Computed values

| Crystal | Space group | Theory | Remark | Result |
|---|---|---|---|---|
| Mg2NiCuGa4 | Amm2 | r²SCAN | - | C44 39.7 GPa; C55 58.0 GPa; C66 58.6 GPa |
| Co2Ta9Se6 | P-62m | r²SCAN | - | C11 180 GPa; C12 85.0 GPa; C13 82.5 GPa; C33 197 GPa; C44 67.6 GPa |
| ThSe3 | P21/m | r2SCAN+rVV10 | - | C11 72.7 GPa; C12 20.9 GPa; C13 14.0 GPa; C22 93.5 GPa; C23 22.5 GPa; C33 35.6 GPa |
| La2Sb2O7 | P1 | r²SCAN | - | C11 227 GPa; C12 65.4 GPa; C13 53.5 GPa; C22 157 GPa; C23 62.0 GPa; C33 159 GPa |
| HfZrTiNi4As4 | Pm | r²SCAN | - | C11 227 GPa; C12 101 GPa; C13 94.7 GPa; C22 234 GPa; C23 108 GPa; C33 272 GPa |
| MoRu3 | P63/mmc | r²SCAN | - | C11 535 GPa; C12 216 GPa; C13 193 GPa; C33 615 GPa; C44 173 GPa |
| LaY7O12 | I212121 | r²SCAN | - | C44 67.1 GPa; C55 69.8 GPa; C66 70.3 GPa |
| MgFeSn2O6 | P1 | r2SCAN+U | - | C11 302 GPa; C12 146 GPa; C13 102 GPa; C22 288 GPa; C23 92.7 GPa; C33 223 GPa |
| Ba3SrNi | Cc | r2SCAN+rVV10 | - | C46 0.1 GPa |
| As2SeS2 | R-3m | r2SCAN+rVV10 | - | C11 121 GPa; C12 38.3 GPa; C13 17.5 GPa; C33 39.9 GPa; C44 17.4 GPa; C14 -6.9 GPa |
| W5N6 | P63/mcm | r²SCAN | - | C11 656 GPa; C12 224 GPa; C13 164 GPa; C33 757 GPa; C44 248 GPa |
| Zr3Pd4Zn2 | C2/m | r²SCAN | elastically unstable | C44 -10.9 GPa; C55 18.8 GPa; C66 47.8 GPa; C15 12.7 GPa; C25 -1.5 GPa; C35 0.1 GPa |
| USnBr6 | P-1 | r2SCAN+rVV10 | - | C11 19.5 GPa; C12 12.0 GPa; C13 5.5 GPa; C22 19.7 GPa; C23 4.9 GPa; C33 14.4 GPa |
| Ag2SnTe2Se | Cmc21 | r2SCAN+rVV10 | - | C44 8.5 GPa; C55 11.1 GPa; C66 10.9 GPa |
| Ta5Pd2 | I4/mmm | r²SCAN | - | C11 280 GPa; C12 187 GPa; C13 170 GPa; C33 274 GPa; C44 90.0 GPa; C66 104 GPa |
| P2N7H12Br | P-1 | r2SCAN+rVV10 | - | C45 1.1 GPa; C46 1.1 GPa; C56 -1.7 GPa |
| Tl2O3 | Ia-3 | r²SCAN | - | C11 181 GPa; C12 103 GPa; C44 30.9 GPa |
| Mg3Al4Ge2 | P-62m | r²SCAN | - | C11 111 GPa; C12 50.4 GPa; C13 51.9 GPa; C33 98.0 GPa; C44 17.4 GPa |
| ScZrAl2 | Pmmm | r²SCAN | - | C44 96.4 GPa; C55 56.6 GPa; C66 92.2 GPa |
| Pr2Ti2O5S2 | I4/mmm | r²SCAN | - | C11 248 GPa; C12 90.8 GPa; C13 95.1 GPa; C33 160 GPa; C44 41.0 GPa; C66 116 GPa |
| Bi2Ga2Al2O9 | Pbam | r²SCAN | - | C11 161 GPa; C12 77.3 GPa; C13 61.4 GPa; C22 181 GPa; C23 69.6 GPa; C33 238 GPa |
| Zr6AlAs2 | P-62m | r²SCAN | - | C11 219 GPa; C12 89.9 GPa; C13 82.7 GPa; C33 174 GPa; C44 77.9 GPa |
| BiAlS2 | C2/c | r²SCAN | - | C46 -8.2 GPa |
| CoTeSe | P3m1 | r2SCAN+rVV10 | - | C11 138 GPa; C12 58.8 GPa; C13 36.0 GPa; C33 54.8 GPa; C44 17.1 GPa; C14 -9.0 GPa |
| CaAg2CoF6 | P21/c | r2SCAN+U | - | C46 3.3 GPa |
| M'-TmTaO4 | - | r²SCAN | - | C11 347 GPa; C12 89.3 GPa; C13 130 GPa; C22 183 GPa; C23 95.8 GPa; C33 350 GPa |
| C4H5O4NS | P-1 | r2SCAN+rVV10 | - | C24 -1.6 GPa; C25 -4.3 GPa; C26 3.9 GPa; C34 -4.9 GPa; C35 -1.8 GPa; C36 -1.5 GPa |
| FePd2Se2 | Ibam | r²SCAN | - | C44 36.3 GPa; C55 26.8 GPa; C66 35.4 GPa |
| NaH2PO4·H2O | Pna21 | r²SCAN | - | C44 18.0 GPa; C55 15.5 GPa; C66 15.2 GPa |
| C14H12O5 | P-1 | r2SCAN+rVV10 | - | C11 21.7 GPa; C12 13.5 GPa; C13 6.2 GPa; C22 28.7 GPa; C23 9.9 GPa; C33 16.8 GPa |
| V2O3F3 | P1 | r2SCAN+U | - | C24 23.9 GPa; C25 0.9 GPa; C26 -1.7 GPa; C34 -7.1 GPa; C35 1.5 GPa; C36 2.8 GPa |
| Zr2MnCu | P4/mmm | r²SCAN | - | C11 149 GPa; C12 72.3 GPa; C13 89.6 GPa; C33 112 GPa; C44 54.0 GPa; C66 36.3 GPa |